At the HSE06+SOC level, electrons in the conduction band of alpha′-Ga2S3 (#9) shows a maximum S²σ/τ at 300 K for abs(S) ≥ 100 μV/K of 2.1 ×10¹⁰ W/(m K² s) and a maximum S²σ/τ at 600 K for abs(S) ≥ 100 μV/K of 17 ×10¹⁰ W/(m K² s). At the r²SCAN+SOC level, electrons in Li3PrSb2 (P-3m1) (remark: The undoped crystal's own electrons and holes change the coefficient by 10 μV/K or more up to 10²⁰ per cm³ at 300 K, up to 10²⁰ at 600 K and up to 10²⁰ at 900 K, and the second set's often at heavier doping and lower temperature too. Those values hang on the overlap, and on giving electrons and holes the same relaxation time. r2SCAN can close a real gap. In the DFT code and without spin-orbit coupling, HSE06 gives these bands a gap of 0.07 eV) shows a peak τ-scaled power factor σS²/τ at 300 K of 8.8 ×10¹⁰ W/(m K² s), a peak τ-scaled power factor σS²/τ at 600 K of 31 ×10¹⁰ W/(m K² s) and a peak τ-scaled power factor σS²/τ at 900 K of 59 ×10¹⁰ W/(m K² s). According to r²SCAN+SOC, p-type transport in CsCl-type ScRh (remark: The undoped crystal's own electrons and holes change the coefficient by 10 μV/K or more up to 10²¹ per cm³ at 300 K, up to 10²¹ at 600 K and up to 10²¹ at 900 K, and the second set's often at heavier doping and lower temperature too. Those values, of which some even have their sign reversed, hang on the overlap, and on giving electrons and holes the same relaxation time) has a peak τ-scaled power factor σS²/τ at 300 K of 2.8e-06 ×10¹⁰ W/(m K² s). According to HSE06+SOC, electrons in the conduction band of cubic Mg2Ge has a peak τ-scaled power factor σS²/τ at 300 K of 7.6 ×10¹⁰ W/(m K² s), a peak τ-scaled power factor σS²/τ at 600 K of 32 ×10¹⁰ W/(m K² s) and a peak τ-scaled power factor σS²/τ at 900 K of 70 ×10¹⁰ W/(m K² s). At the HSE06+SOC level, electrons in the conduction band of PtS2 (#166) shows a peak τ-scaled power factor σS²/τ at 300 K of 28 ×10¹⁰ W/(m K² s), a peak τ-scaled power factor σS²/τ at 600 K of 90 ×10¹⁰ W/(m K² s) and a peak τ-scaled power factor σS²/τ at 900 K of 140 ×10¹⁰ W/(m K² s). At the r²SCAN+SOC level, p-type transport in Bi3GaO6 (#36) shows a peak τ-scaled power factor σS²/τ at 300 K of 13 ×10¹⁰ W/(m K² s), a peak τ-scaled power factor σS²/τ at 600 K of 22 ×10¹⁰ W/(m K² s) and a peak τ-scaled power factor σS²/τ at 900 K of 24 ×10¹⁰ W/(m K² s). According to r²SCAN+SOC, p-type transport in 1T-ZrTe2 (#164) (remark: The undoped crystal's own electrons and holes change the coefficient by 10 μV/K or more up to 10²⁰ per cm³ at 300 K, up to 10²¹ at 600 K and up to 10²¹ at 900 K, and the second set's often at heavier doping and lower temperature too. Those values, of which some even have their sign reversed, hang on the overlap, and on giving electrons and holes the same relaxation time. r2SCAN can close a real gap. HSE06 gives these bands no gap) has a peak τ-scaled power factor σS²/τ at 300 K of 0.55 ×10¹⁰ W/(m K² s), a peak τ-scaled power factor σS²/τ at 600 K of 1.1 ×10¹⁰ W/(m K² s) and a peak τ-scaled power factor σS²/τ at 900 K of 1.1 ×10¹⁰ W/(m K² s). According to r²SCAN+SOC, p-type transport in DyMoB4 (#55) (remark: The undoped crystal's own electrons and holes change the coefficient by 10 μV/K or more up to 10¹⁸ per cm³ at 300 K, up to 10¹⁹ at 600 K and up to 10²⁰ at 900 K, and the second set's often at heavier doping and lower temperature too. Those values, of which some even have their sign reversed, hang on the gap, and on giving electrons and holes the same relaxation time. r2SCAN usually makes a gap too narrow. In the DFT code and without spin-orbit coupling, HSE06 gives these bands a gap of 0.49 eV) has a peak τ-scaled power factor σS²/τ at 300 K of 17 ×10¹⁰ W/(m K² s), a peak τ-scaled power factor σS²/τ at 600 K of 29 ×10¹⁰ W/(m K² s) and a peak τ-scaled power factor σS²/τ at 900 K of 39 ×10¹⁰ W/(m K² s).